{"compound": "o-LiBH4", "method": "DFT (r2SCAN)", "theoretical band gap [eV]": 7.61}
{"compound": "NaSrInF6", "space_group": "P312", "system": "2.5 GPa", "method": "DFT (r2SCAN)", "frequency of the lowest Γ-point optical mode (negative values denote imaginary frequencies) [cm^-1]": 41.64, "average electronic part of the relative permittivity": 2.044, "directionally averaged long-wavelength refractive index": 1.430, "ne − no": -0.010}
{"compound": "SbF4", "space_group": "P1", "method": "vdW-DF-C09", "hole eff. mass (directional harmonic avg.) [m0]": 1.727}
{"compound": "CaIrSn", "space_group": "P4/nmm", "method": "r²SCAN+rVV10", "formation enthalpy [eV/atom]": -0.61}
{"compound": "c-Si", "system": "bismuth–nickel defect pair (Bi_Si–Ni_i)", "method": "DFT (r2SCAN)", "binding energy Eb for Bi_Si^1+ + Ni_i^0 ⇌ (Bi_Si-Ni_i)^1+ (energy released on pairing) [eV]": -0.23}
{"compound": "CuAgSn8", "space_group": "C222", "method": "SOGGA", "formation enthalpy [eV/atom]": -0.08}
{"compound": "GeAs2Te4", "space_group": "R-3m", "method": "DFT (r2SCAN)", "shear modulus μ [GPa]": 17.9, "Young's modulus E [GPa]": 43.9}
{"compound": "Hf3Al", "space_group": "P6_3/mmc", "method": "DFT (r2SCAN)", "theoretical band gap [eV]": 0.00}
{"compound": "BaAuPuTe3", "space_group": "Cmcm", "method": "r²SCAN+rVV10", "volume [Å^3/atom]": 32.3}
{"compound": "Pt3AgCu4", "space_group": "Pmm2", "method": "SevenNet-l3i5 (machine-learned potential)", "volume [Å^3/atom]": 14.1}
{"compound": "NaZnP", "space_group": "P4/nmm", "system": "phosphorus-site vacancy (V_P)", "method": "r²SCAN with HSE06 band edges", "remark": "further charges may be stable", "ε(1+/0) − Ev [eV]": 1.23, "Ec − ε(1+/0) [eV]": 0.54, "ε(0/1−) − Ev [eV]": 1.35, "Ec − ε(0/1−) [eV]": 0.42}
{"compound": "VRuAgAu", "space_group": "Pmmm", "method": "OFR2", "remark": "doubtful", "volume [Å^3/atom]": 15.0}
{"compound": "AuCuAg", "space_group": "P3m1", "method": "HSEsol", "density of states within about 0.2 eV of the Fermi energy [states/eV per atom]": 0.217}
{"compound": "BaFeCoP2", "space_group": "I-4m2", "method": "DFT-PBEsol", "frequency of the lowest Γ-point optical mode (negative values denote imaginary frequencies) [cm^-1]": 103.2}
{"compound": "La3SbO7", "space_group": "Cmcm", "method": "r²SCAN shifted to the HSE06 gap", "na(589 nm)": 1.99, "refractive index nb at 589 nm": 2.01, "refractive index along the c axis at 589 nm": 2.01}
{"compound": "GaP3O9", "space_group": "Cc", "method": "DFT (r2SCAN)", "B0 [GPa]": 70}